Calculated properties

r²SCAN run on Sr2Zn3Ga4Al (P-4m2) finished: reflectance (λ = 450 nm) = 54 %, reflectance (λ = 550 nm) = 56 %, reflectance (λ = 633 nm) = 54 %, reflectance (λ = 650 nm) = 53 %
r²SCAN run on tetragonal LaY2In9 (P4/mmm) finished: elastic tensor component C11 = 95.0 GPa, elastic tensor component C12 = 40.0 GPa, elastic tensor component C13 = 40.3 GPa, elastic tensor component C33 = 95.0 GPa, elastic tensor component C44 = 31.3 GPa, elastic tensor component C66 = 29.8 GPa
r2SCAN + spin-orbit coupling run on Ba2InO3Br (P4/nmm) finished: magnitude of the valence-band spin splitting = 0.00 meV, valence-band spin-splitting strength αv = 0.00 eV Å, spin splitting of the conduction band = 0.00 meV, k-linear conduction-band spin-splitting coefficient = 0.00 eV Å
r²SCAN run on monoclinic Cu6Zn3Si (P21/m) finished: density of electronic states at εF = 0.26 per eV per atom
r²SCAN run on orthorhombic Sr2InAlS5 (Cmc21) finished: formation energy = -1.69 eV per atom
r2SCAN+rVV10 run on tetragonal SnGe4 (I41/a) finished: bulk modulus B = 66 GPa
HSE06 run on La4N2Se3 (C2/c), interstitial H finished: ε(+/-) − Ev = 1.90 eV, Ec − ε(+/-) = 0.49 eV
r²SCAN run on trigonal Y3IrAg2 (P-3m1) finished: density of states within about 0.2 eV of the Fermi energy = 0.650 states/eV per atom, direction-averaged Drude plasma frequency = 4.814 eV, in-plane Drude plasma frequency = 4.835 eV, free-carrier plasma energy in the c direction = 4.772 eV, directionally averaged resistivity–mean free path product = 11.97 10⁻¹⁶ Ω m², in-plane ρ0 × λ (⊥ c) = 11.65 10⁻¹⁶ Ω m²
r2SCAN+rVV10 run on amorphous Si54Al23La18B5 oxide (remark: a learned potential made the glass) finished: harmonic phonon specific heat at 100 K = 0.229 J/g·K, harmonic phonon specific heat at 150 K = 0.345 J/g·K, harmonic phonon specific heat at 200 K = 0.441 J/g·K, harmonic phonon specific heat at 250 K = 0.520 J/g·K, harmonic phonon specific heat at 300 K = 0.585 J/g·K, harmonic phonon specific heat at 400 K = 0.681 J/g·K
r²SCAN run on triclinic PdP3O9 (P-1) finished: hull distance = 0.0 meV per atom, atomisation energy per atom = 4.95 eV per atom, density = 3.14 g/cm3
r²SCAN run on ZrZn11Al (C2/m) finished: ρλ along the worst axis = 21.4 ×10⁻¹⁶ Ω m²
r2SCAN + spin-orbit coupling run on tetragonal Ag2HgSnS4 (I-42m) (remark: The undoped crystal's own electrons and holes change the coefficient by 10 μV/K or more up to 10¹⁹ per cm³ at 600 K and up to 10²⁰ at 900 K, and the second set's often at heavier doping and lower temperature too. Those values, of which some even have their sign reversed, hang on the gap, and on giving electrons and holes the same relaxation time. r2SCAN usually makes a gap too narrow. HSE06 gives these bands a gap of 0.96 eV) finished: intrinsic a-axis thermopower at 300 K = -389 μV/K, intrinsic a-axis thermopower at 600 K = -186 μV/K, intrinsic a-axis thermopower at 900 K = -123 μV/K, intrinsic Seebeck coefficient along the c axis at 300 K = -360 μV/K, intrinsic Seebeck coefficient along the c axis at 600 K = -173 μV/K, intrinsic Seebeck coefficient along the c axis at 900 K = -119 μV/K
r2SCAN shifted to the HSE06 gap + spin-orbit coupling run on rhombohedral Cs2ThW3O12 (R-3m) finished: refractive index in the long-wavelength limit = 2.11, high-frequency dielectric constant ε∞ = 4.46, 589 nm refractive index = 2.20, birefringence Δn at long wavelengths = 0.056, optical birefringence at 589 nm = 0.057, Abbe number Vd = 17
r²SCAN run on hexagonal Ta6CrGa2 (P-62m) finished: imaginary part of the dielectric constant due to interband transitions at 3 eV = 16, imaginary part of the dielectric constant due to interband transitions at 5 eV = 13
r²SCAN run on Ta6C3N (R3) finished: reflectance (λ = 450 nm) = 48 %, reflectance (λ = 550 nm) = 53 %, reflectance (λ = 633 nm) = 53 %, reflectance (λ = 650 nm) = 54 %
r2SCAN + spin-orbit coupling run on cubic In3AlSb4 (P-43m) (remark: The undoped crystal's own electrons and holes change the coefficient by 10 μV/K or more up to 10¹⁸ per cm³ at 600 K and up to 10¹⁹ at 900 K, and the second set's often at heavier doping and lower temperature too. Those values, of which some even have their sign reversed, hang on the gap, and on giving electrons and holes the same relaxation time. r2SCAN usually makes a gap too narrow. HSE06 gives these bands a gap of 0.60 eV) finished: intrinsic carrier conc. (T = 300 K) = 7.2e+14 per cm³, intrinsic carrier conc. (T = 600 K) = 1e+17 per cm³, intrinsic carrier conc. (T = 900 K) = 8.9e+17 per cm³